Computed values

Q: What does HSE06 hybrid DFT give for IrMnHfGe in F-43m?
A: The average volume per atom is 15 A^3/atom.

Task: estimate the DFT (PBEsol) result for Al2NiMn in Cmmm.
Answer: average volume per atom 12 A^3/atom

Q: What does r²SCAN+rVV10 give for C6H6IKO4S in P21/c?
A: The elastic constant C46 is 1.4 GPa.

Q: What does r2SCAN meta-GGA give for Si on As's site next to Si on As's site in zinc-blende GaAs in F-43m?
A: The pairing energy for Si_As^{-} + Si_As^{-} ⇌ (Si_As–Si_As)^{2-} (positive = bound) is -0.28 eV.